formula; space group; case; method; remark; result
Ca4PtAg2; R-3m; -; r2SCAN meta-GGA; -; "orbital-resolved DOS at EF for Ca 3d (eV⁻¹ per Ca atom) 0.54; orbital-resolved DOS at EF for Pt 5d (eV⁻¹ per Pt atom) 0.074; orbital-resolved DOS at EF for Ag 4d (eV⁻¹ per Ag atom) 0.019"
(10-1) Cs2RbCo(CN)6 surface; P21/c; outermost layer N (out of CN2), subsurface CN (out of CN2) and N, from the bulk band edges; HSE06 hybrid DFT; -; CBM depth below vacuum 1.80 eV
FrLiNd2O4; Cmcm; -; r2SCAN shifted to the HSE06 gap; 4f levels left out; "threshold energy for direct absorption of 1 per micrometer 4.93 eV; calculated absorption onset energy minus bandgap 0.42 eV; threshold energy for direct absorption of 10 per micrometer 5.27 eV; 589 nm absorption coefficient due to k-conserving transitions 0.00 per μm; ideal solar cell efficiency η (thickness L = 0.5 μm, direct absorption) 0.0 %"
MnGeSe3; R-3; -; r2SCAN+rVV10; -; "logarithmic volume derivative of the magnetic moment 0.21; bulk modulus 30.4 GPa"